Simulation summary

| Crystal | Symmetry | Theory | Result |
|---|---|---|---|
| Al1 Se3 Si1 | P$\bar{3}$1m | the RPA on formation and cohesion (on r2SCAN's orbitals) | cohesive energy in the random-phase approximation 3.73 eV/atom; formation energy in the random phase approximation -0.77 eV/atom |
| Mo1 N2 Ti1 | P6$_{3}$/mmc | the RPA on formation and cohesion (on r2SCAN's orbitals) | cohesive energy in the random-phase approximation 6.03 eV/atom |
| Ba2S3 | C2/m | the RPA on formation and cohesion (on r2SCAN's orbitals) | cohesive energy in the random-phase approximation 4.21 eV/atom; formation energy in the random phase approximation -1.85 eV/atom |
| Hf3 In1 N1 | Cmcm | the RPA on formation and cohesion (on r2SCAN's orbitals) | cohesive energy in the random-phase approximation 6.10 eV/atom |